Calculated properties

r2SCAN+U predicts that quadruple perovskite Cu3CdFe4O12 has a net magnetic moment of 9.0 μB per formula unit.

PBE predicts that PdNi6Al (P4/mmm) has a net magnetic moment of 2.31 μB per formula unit.